{"compound": "Sc3PdS", "space_group": "Cmcm, orthorhombic", "method": "r²SCAN", "G [GPa]": 42.5, "modulus of elasticity [GPa]": 110, "Poisson coefficient": 0.30, "density [g/cc]": 4.55, "incompressibility K [GPa]": 91.2, "universal anisotropy factor A_U": 0.40}
{"compound": "K2GeAs2", "space_group": "Ibam", "method": "r²SCAN+rVV10", "energy above the hull (EAH) [meV/atom]": 0.0, "atomisation energy per atom [eV per atom]": 2.92, "density [g/cc]": 3.31}
{"compound": "CaPtZn", "space_group": "P-62m, hexagonal", "method": "r²SCAN", "Pt 5d orbital occupancy per atom": 9.5, "Pt 5d-band center vs. E_F (occupied states) [eV]": -3.13, "Zn 3d orbital occupancy per atom": 10, "Zn 3d-band center vs. E_F (occupied states) [eV]": -7.27}
{"compound": "YPdF5", "space_group": "P-1", "method": "r²SCAN", "elastic stiffness constant C45 [GPa]": -17.7, "elastic stiffness constant C46 [GPa]": 0.6, "elastic stiffness constant C56 [GPa]": 1.4}
{"compound": "C13H10N4", "space_group": "Cc, monoclinic", "method": "r²SCAN+rVV10", "minimum C–H interatomic distance [Å]": 1.08, "minimum C–N interatomic distance [Å]": 1.16, "nearest-neighbour N–N distance [Å]": 1.31, "nearest-neighbour C–C distance [Å]": 1.38}
{"compound": "CuSO4", "space_group": "P-42c, tetragonal", "method": "r²SCAN+U", "energy above the hull (EAH) [meV/atom]": 114, "density [g/cc]": 3.43, "observed": "CuSO4 (chalcocyanite, Pnma): density 3.902 g/cm³ (synthetic, from X-ray cell)"}
{"compound": "CaMg3Pd2", "space_group": "P6/mmm, hexagonal", "method": "r²SCAN", "G [GPa]": 30.3, "modulus of elasticity [GPa]": 77.9, "Poisson coefficient": 0.28, "density [g/cc]": 4.33, "incompressibility K [GPa]": 58.7, "universal anisotropy factor A_U": 0.21}
{"compound": "LaMgIrIn3", "space_group": "Pmma, orthorhombic", "method": "r²SCAN", "imaginary part of the interband dielectric function at 3 eV": 14, "imaginary part of the interband dielectric function at 5 eV": 6.9}